DFT results

Ba2CaBr3Cl3 (space group P-62m) by r²SCAN+rVV10, for one domain at 0 K → magnitude of the longitudinal piezoelectric coefficient d_33 along c 0.0 pC/N
orthorhombic GeLi2O3 (space group No. 36) by r²SCAN, for one domain at 0 K → magnitude of the longitudinal piezoelectric coefficient d_33 along c 11.0 pC/N